{"formula": "Pd5Cu5B2", "sg": "F-43m, no. 216", "xc": "DFT-r2SCAN", "imaginary part of the interband dielectric function at 3 eV": 13, "imaginary part of the interband dielectric function at 5 eV": 5.6}
{"formula": "Hf2Pt3Cu", "sg": "P4mm, no. 99", "xc": "DFT-r2SCAN", "imaginary part of the interband dielectric function at 0.5 eV": 23, "imaginary part of the interband dielectric function at 0.75 eV": 14, "imaginary part of the interband dielectric function at 1 eV": 16, "imaginary part of the interband dielectric function at 1.25 eV": 21, "imaginary part of the interband dielectric function at 1.5 eV": 9.7, "imaginary part of the interband dielectric function at 2 eV": 7.2}
{"formula": "ordered LaIr2As1.5P0.5", "sg": "P-4m2, no. 115", "xc": "DFT-r2SCAN", "imaginary part of the interband dielectric function at 3 eV": 14, "imaginary part of the interband dielectric function at 5 eV": 11}
{"formula": "Sc3Ni2PdGa3", "sg": "P-62m, no. 189", "xc": "DFT-r2SCAN", "imaginary part of the interband dielectric function at 0.5 eV": 26, "imaginary part of the interband dielectric function at 0.75 eV": 36, "imaginary part of the interband dielectric function at 1 eV": 29, "imaginary part of the interband dielectric function at 1.25 eV": 21, "imaginary part of the interband dielectric function at 1.5 eV": 17, "imaginary part of the interband dielectric function at 2 eV": 23}
{"formula": "IrPt2Zn6", "sg": "C2/m", "xc": "DFT-r2SCAN", "imaginary part of the interband dielectric function at 0.5 eV": 80, "imaginary part of the interband dielectric function at 0.75 eV": 42, "imaginary part of the interband dielectric function at 1 eV": 30, "imaginary part of the interband dielectric function at 1.25 eV": 25, "imaginary part of the interband dielectric function at 1.5 eV": 20, "imaginary part of the interband dielectric function at 2 eV": 17}
{"formula": "La2Au4Ga3Al", "sg": "P-4m2", "xc": "DFT-r2SCAN", "imaginary part of the interband dielectric function at 3 eV": 8.2, "imaginary part of the interband dielectric function at 5 eV": 8.0}
{"formula": "BaRu2Al9", "sg": "P6/mmm, no. 191", "xc": "DFT-r2SCAN", "imaginary part of the interband dielectric function at 0.5 eV": 39, "imaginary part of the interband dielectric function at 0.75 eV": 26, "imaginary part of the interband dielectric function at 1 eV": 22, "imaginary part of the interband dielectric function at 1.25 eV": 13, "imaginary part of the interband dielectric function at 1.5 eV": 12, "imaginary part of the interband dielectric function at 2 eV": 22}
{"formula": "Cu5Au6Sb", "sg": "P2/m, no. 10", "xc": "DFT-r2SCAN", "imaginary part of the interband dielectric function at 3 eV": 9.3, "imaginary part of the interband dielectric function at 5 eV": 5.7}
{"formula": "ScNb5C5", "sg": "C2/m", "xc": "DFT-r2SCAN", "imaginary part of the interband dielectric function at 3 eV": 15, "imaginary part of the interband dielectric function at 5 eV": 12}
{"formula": "Ni6Zn5Al", "sg": "P2/m", "xc": "DFT-r2SCAN", "imaginary part of the interband dielectric function at 0.5 eV": 23, "imaginary part of the interband dielectric function at 0.75 eV": 20, "imaginary part of the interband dielectric function at 1 eV": 19, "imaginary part of the interband dielectric function at 1.25 eV": 19, "imaginary part of the interband dielectric function at 1.5 eV": 19, "imaginary part of the interband dielectric function at 2 eV": 13}
{"formula": "CoPdSn4", "sg": "R-3m, no. 166", "xc": "DFT-r2SCAN", "imaginary part of the interband dielectric function at 0.5 eV": 35, "imaginary part of the interband dielectric function at 0.75 eV": 24, "imaginary part of the interband dielectric function at 1 eV": 25, "imaginary part of the interband dielectric function at 1.25 eV": 23, "imaginary part of the interband dielectric function at 1.5 eV": 22, "imaginary part of the interband dielectric function at 2 eV": 22}
{"formula": "SrPdCuSi2", "sg": "I-4m2, no. 119", "xc": "DFT-r2SCAN", "imaginary part of the interband dielectric function at 0.5 eV": 38, "imaginary part of the interband dielectric function at 0.75 eV": 24, "imaginary part of the interband dielectric function at 1 eV": 16, "imaginary part of the interband dielectric function at 1.25 eV": 14, "imaginary part of the interband dielectric function at 1.5 eV": 11, "imaginary part of the interband dielectric function at 2 eV": 7.9}
{"formula": "La2RhCuAu", "sg": "P21/m, no. 11", "xc": "DFT-r2SCAN", "imaginary part of the interband dielectric function at 3 eV": 14, "imaginary part of the interband dielectric function at 5 eV": 7.6}
{"formula": "Ba2CuZn3", "sg": "Fmmm, no. 69", "xc": "DFT-r2SCAN", "imaginary part of the interband dielectric function at 0.5 eV": 45, "imaginary part of the interband dielectric function at 0.75 eV": 45, "imaginary part of the interband dielectric function at 1 eV": 44, "imaginary part of the interband dielectric function at 1.25 eV": 31, "imaginary part of the interband dielectric function at 1.5 eV": 13, "imaginary part of the interband dielectric function at 2 eV": 8.9}
{"formula": "copper dialuminide", "sg": "Pnma, no. 62", "xc": "DFT-r2SCAN", "imaginary part of the interband dielectric function at 3 eV": 16, "imaginary part of the interband dielectric function at 5 eV": 4.7}
{"formula": "Pd8Al2Ge", "sg": "Immm", "xc": "DFT-r2SCAN", "imaginary part of the interband dielectric function at 3 eV": 10, "imaginary part of the interband dielectric function at 5 eV": 5.4}
{"formula": "Fe3InSn5", "sg": "P6/mmm, no. 191", "xc": "DFT-r2SCAN", "imaginary part of the interband dielectric function at 0.5 eV": 67, "imaginary part of the interband dielectric function at 0.75 eV": 57, "imaginary part of the interband dielectric function at 1 eV": 40, "imaginary part of the interband dielectric function at 1.25 eV": 33, "imaginary part of the interband dielectric function at 1.5 eV": 33, "imaginary part of the interband dielectric function at 2 eV": 28}
{"formula": "C20H20F6PS12", "sg": "P1", "xc": "r2SCAN+rVV10", "imaginary part of the interband dielectric function at 3 eV": 1.7, "imaginary part of the interband dielectric function at 5 eV": 1.4}
{"formula": "NiPtZn2", "sg": "I4/mmm, no. 139", "xc": "DFT-r2SCAN", "imaginary part of the interband dielectric function at 3 eV": 11, "imaginary part of the interband dielectric function at 5 eV": 6.7}
{"formula": "Heusler ScPd2In", "xc": "DFT-r2SCAN", "imaginary part of the interband dielectric function at 3 eV": 9.4, "imaginary part of the interband dielectric function at 5 eV": 9.5}
{"formula": "K3Y2HfS6", "sg": "C2/m, no. 12", "xc": "DFT-r2SCAN", "imaginary part of the interband dielectric function at 3 eV": 0.48, "imaginary part of the interband dielectric function at 5 eV": 3.7}
{"formula": "Y2Ir5InSi2", "sg": "P4/mbm, no. 127", "xc": "DFT-r2SCAN", "imaginary part of the interband dielectric function at 0.5 eV": 45, "imaginary part of the interband dielectric function at 0.75 eV": 38, "imaginary part of the interband dielectric function at 1 eV": 28, "imaginary part of the interband dielectric function at 1.25 eV": 20, "imaginary part of the interband dielectric function at 1.5 eV": 18, "imaginary part of the interband dielectric function at 2 eV": 14}
{"formula": "Sr2Ag3Ga", "sg": "Fmmm, no. 69", "xc": "DFT-r2SCAN", "imaginary part of the interband dielectric function at 3 eV": 3.9, "imaginary part of the interband dielectric function at 5 eV": 3.8}
{"formula": "NiRu2PtAl4", "sg": "R-3m, no. 166", "xc": "DFT-r2SCAN", "imaginary part of the interband dielectric function at 0.5 eV": 41, "imaginary part of the interband dielectric function at 0.75 eV": 28, "imaginary part of the interband dielectric function at 1 eV": 24, "imaginary part of the interband dielectric function at 1.25 eV": 22, "imaginary part of the interband dielectric function at 1.5 eV": 19, "imaginary part of the interband dielectric function at 2 eV": 15}
{"formula": "Co5Rh", "sg": "Cmmm", "xc": "DFT-r2SCAN", "imaginary part of the interband dielectric function at 0.5 eV": 68, "imaginary part of the interband dielectric function at 0.75 eV": 39, "imaginary part of the interband dielectric function at 1 eV": 31, "imaginary part of the interband dielectric function at 1.25 eV": 30, "imaginary part of the interband dielectric function at 1.5 eV": 28, "imaginary part of the interband dielectric function at 2 eV": 26}
{"formula": "Co3InB", "sg": "Pm-3m, no. 221", "xc": "DFT-r2SCAN", "imaginary part of the interband dielectric function at 3 eV": 11, "imaginary part of the interband dielectric function at 5 eV": 10}
{"formula": "Ca2AgGa4Al3", "sg": "P-4m2, no. 115", "xc": "DFT-r2SCAN", "imaginary part of the interband dielectric function at 0.5 eV": 24, "imaginary part of the interband dielectric function at 0.75 eV": 29, "imaginary part of the interband dielectric function at 1 eV": 26, "imaginary part of the interband dielectric function at 1.25 eV": 27, "imaginary part of the interband dielectric function at 1.5 eV": 32, "imaginary part of the interband dielectric function at 2 eV": 21}
{"formula": "Sr2MgCu4Sn3", "sg": "P-4m2, no. 115", "xc": "DFT-r2SCAN", "imaginary part of the interband dielectric function at 0.5 eV": 58, "imaginary part of the interband dielectric function at 0.75 eV": 34, "imaginary part of the interband dielectric function at 1 eV": 24, "imaginary part of the interband dielectric function at 1.25 eV": 18, "imaginary part of the interband dielectric function at 1.5 eV": 16, "imaginary part of the interband dielectric function at 2 eV": 11}
{"formula": "ScMgZn6", "sg": "Amm2", "xc": "DFT-r2SCAN", "imaginary part of the interband dielectric function at 3 eV": 14, "imaginary part of the interband dielectric function at 5 eV": 5.1}
{"formula": "YZrSi2", "sg": "Pmc21", "xc": "DFT-r2SCAN", "imaginary part of the interband dielectric function at 0.5 eV": 47, "imaginary part of the interband dielectric function at 0.75 eV": 29, "imaginary part of the interband dielectric function at 1 eV": 25, "imaginary part of the interband dielectric function at 1.25 eV": 22, "imaginary part of the interband dielectric function at 1.5 eV": 18, "imaginary part of the interband dielectric function at 2 eV": 15}
{"formula": "MnNiGe", "sg": "P-62m, no. 189", "xc": "DFT-r2SCAN", "imaginary part of the interband dielectric function at 3 eV": 13, "imaginary part of the interband dielectric function at 5 eV": 8.0}
{"formula": "Sr3Ta2O7", "sg": "I4/mmm", "xc": "DFT-r2SCAN", "imaginary part of the interband dielectric function at 0.5 eV": 1.5, "imaginary part of the interband dielectric function at 0.75 eV": 5.1, "imaginary part of the interband dielectric function at 1 eV": 16, "imaginary part of the interband dielectric function at 1.25 eV": 8.3, "imaginary part of the interband dielectric function at 1.5 eV": 2.4, "imaginary part of the interband dielectric function at 2 eV": 0.65}